Computed values

[r2SCAN+U shifted to the HSE06 gap] CsCoCl3·2H2O (Pcca): photon energy hν at the 1 per micron onset of direct absorption = 4.77 eV, calculated absorption onset energy minus bandgap = 0.09 eV, photon energy hν at the 10 per micron onset of direct absorption = 5.89 eV, α at 589 nm (direct transitions only) = 0.00 per μm, limiting efficiency of a 0.5-micrometre-thick solar cell based on the direct absorption spectrum = 0.0 %
[r2SCAN shifted to the HSE06 gap] Ca₂(O₂)Cl₃ (C2/m): photon energy hν at the 1 per micron onset of direct absorption = 3.68 eV, calculated absorption onset energy minus bandgap = 0.08 eV, photon energy hν at the 10 per micron onset of direct absorption = 7.69 eV, α at 589 nm (direct transitions only) = 0.00 per μm, limiting efficiency of a 0.5-micrometre-thick solar cell based on the direct absorption spectrum = 0.2 %